Computed values

K4HfO4 (P-1) by r2SCAN meta-GGA -> theoretical lowest direct bandgap including spin-orbit interaction 3.49 eV
K2HfH6 (P-62m) by GGA-PBEsol -> conduction-band effective mass 1.29 mₑ
AlGa2N3 (Cmc21), uniaxially strained by -1.5% along [001] by GGA-PBEsol -> cell parameter a 9.500 Å, unit cell dimension b 5.483 Å, unit-cell edge length c 5.050 Å, D_calc 5.264 g cm⁻³, average nearest-neighbor distance ⟨d_NN⟩ 1.904 Å, minimum first-shell coordination distance d_min of N 1.885 Å
Re (0001)–YF3 (111) interface by r2SCAN+rVV10 -> interfacial distance 2.13 Å
Cs3U2O6(PO4) (C2/c), (100) facet, top layer O, then O, O and CsUP, from the bulk band edges by HSE06 hybrid DFT -> VBM depth below vacuum 6.82 eV
Y2Ti2O5Se2 (I4/mmm) by HSE06 + SOC -> undoped electrical conductivity over relaxation time along the a axis at 600 K 0.00020 ×10¹⁸ per Ω m s, undoped electrical conductivity over relaxation time along the a axis at 900 K 0.012 ×10¹⁸ per Ω m s, intrinsic c-axis conductivity per unit relaxation time (σ_c/τ) at T = 900 K 0.00027 ×10¹⁸ per Ω m s
Tm2Cu2In (P4/mbm) by r2SCAN meta-GGA -> occupation n_5p per In atom 2.6, centroid of the occupied In 5p PDOS (E_F = 0) -2.30 eV
Au2ZnIn2 (Pmmn) by r2SCAN meta-GGA -> unscreened intraband plasma energy 7.05 eV, minimum Drude plasma frequency over polarization directions 6.03 eV, lowest plasmon energy 10.83 eV, plasmonic FOM (−Re ε/Im ε) at 633 nm 0.77, solar absorptance of an opaque sample 25 %, daylight transmittance of a 10 nm film 20 %
InCrBr3 (P21/c) by r2SCAN+U+rVV10 -> minimum Cr–Br interatomic distance 2.53 Å, minimum In–Br interatomic distance 3.14 Å
TlSrTeI (R3m) by r2SCAN+rVV10 -> main component V_zz of the EFG tensor at Tl -2.73 ×10²¹ V/m², electric field gradient asymmetry η at the thallium nucleus 0.00, main component V_zz of the EFG tensor at Sr 0.51 ×10²¹ V/m², electric field gradient asymmetry η at the strontium nucleus 0.00, Sr quadrupolar coupling magnitude 3.76 MHz, maximum strontium nuclear quadrupole resonance (NQR) frequency 0.627 MHz
RhInSn (F-43m) by r2SCAN meta-GGA -> unscreened intraband plasma energy 7.22 eV, lowest plasmon energy 13.54 eV, plasmonic FOM (−Re ε/Im ε) at 633 nm 0.02, solar absorptance of an opaque sample 34 %, daylight transmittance of a 10 nm film 38 %, mean interband ε″ (800–2500 nm) 11
LaPd4Sb (Cmmm) by r2SCAN meta-GGA -> density of electronic states at ε_F 0.45 per eV per atom
Na2TcFCl5 (I4mm) by r2SCAN meta-GGA -> D_calc 2.821 g cm⁻³, average nearest-neighbor distance ⟨d_NN⟩ 2.416 Å, cell parameter a 7.133 Å, unit-cell edge length c 7.869 Å, Na-site bond length averaged over the 12 nearest neighbours 3.329 Å
BaLa2F8 (C2/m) by HSE06 hybrid DFT -> theoretical E_g 9.39 eV
BaCaIr2N2 (P-4m2) by r2SCAN meta-GGA -> modulus of rigidity (G) 55.7 GPa, modulus of elasticity in tension 145 GPa, ν 0.30, D_calc 8.81 g cm⁻³, bulk modulus B 107 GPa, universal anisotropic index 3.4
SbAs3Te6 (P21/m), vacancy on the As sublattice, 2e site, x = 0.58, y = 0.25, z = 0.63, in the growth limit that most favours the defect by r2SCAN+rVV10 with HSE06 band edges -> E_form (E_F at midgap) 0.44 eV
SrPb4Se4S (Immm), (100) in-plane biaxial strain of -1% by r2SCAN meta-GGA -> volume per atom 28.9 Å3/atom
Ge2TeSe (Pm), Te antisite on the Ge site, 1b lattice site, (x, y, z) = (0.46, 0.5, 0.47), growth limit where this defect forms most easily by r2SCAN+rVV10 with HSE06 band edges (remark: further charges may be stable) -> formation energy in the +2 charge state with the Fermi level at the valence band maximum 1.46 eV, formation energy in the 0 charge state with the Fermi level at the valence band maximum 0.72 eV
Y8NSe3S4 (R-3m) by r2SCAN meta-GGA -> real part ε_1 of the complex permittivity for 633 nm light -4.3, imaginary permittivity ε″ at 633 nm 6.0
La2Pd4SbAs3 (P-4m2) by r2SCAN meta-GGA -> mean interband ε″ (800–2500 nm) 30
amorphous 62Nb2O5–38La2O3 (mol%) by r2SCAN+rVV10 (remark: a learned potential made the glass) -> material density 5.32 g cm⁻³
R-Nb2O5 (C2/m), O 1s core level, reference: IrO2, in space group 136 by r2SCAN meta-GGA -> BE relative to the VBM 528.13 eV, core-level shift (CLS) -1.87 eV, initial-state CLS -3.13 eV, core-hole screening contribution to the binding energy shift 1.26 eV
ZrPtCuAl (F-43m) by r2SCAN meta-GGA -> bulk modulus K 167 GPa
HfZrFeGe2 (C2/m) by r2SCAN meta-GGA -> bulk resistivity times mean free path along the axis where the product is largest 39.0 ×10⁻¹⁶ Ω m²
C3H5F5N2O2V2 (P21) by r2SCAN+rVV10 -> average Bader volume of V 7.2 Å^3, average Bader volume of C 9.8 Å^3, average Bader volume of O 17.7 Å^3, average Bader volume of N 13.6 Å^3, average Bader volume of H 4.0 Å^3, average Bader volume of F 13.5 Å^3
La3Mg3Ir2Au (P-62m) by r2SCAN meta-GGA -> main component V_zz of the EFG tensor at La -2.89 ×10²¹ V/m², La quadrupolar coupling magnitude 14.4 MHz, maximum lanthanum nuclear quadrupole resonance (NQR) frequency 3.08 MHz, main component V_zz of the EFG tensor at Mg 0.43 ×10²¹ V/m², electric field gradient asymmetry η at the magnesium nucleus 0.95
SrIr2O6 (P-31m) by GGA-PBEsol -> density of states within about 0.2 eV of the Fermi energy 0.902 states/eV per atom, spin polarisation of the electronic states near the Fermi level 0.73 %, Voigt–Reuss–Hill shear modulus 35.33 GPa, VRH Young's modulus 94.48 GPa, C11 214.9 GPa, C12 144.8 GPa
SiH4 (C2/c), at a pressure of 8 GPa by SCAN -> theoretical E_g 4.21 eV
Ba2ZnF6(103) slab (I4/mmm), top layer a half layer of F, then F and F by r2SCAN meta-GGA -> surface energy γ 0.42 J/m²
C7H6O4S (P21/c) by r2SCAN+rVV10 -> ΔE_hull 198 meV/atom, cohesive energy E_c 5.03 eV atom⁻¹, D_calc 1.69 g cm⁻³
Sb2Te3 (C2/m), vacancy on the Sb sublattice, most favourable growth environment for this defect, position 4i, (x, y, z) = (0.02, 0, 0.29) by r2SCAN+rVV10 with HSE06 band edges -> formation energy in the +1 charge state with the Fermi level at the valence band maximum 0.33 eV, formation energy in the 0 charge state with the Fermi level at the valence band maximum 0.69 eV, formation energy in the -1 charge state with the Fermi level at the valence band maximum 0.70 eV, formation energy in the -3 charge state with the Fermi level at the valence band maximum 1.12 eV
DyCu4Al8 (I4/mmm) by r2SCAN meta-GGA -> volume per atom 14.9 Å3/atom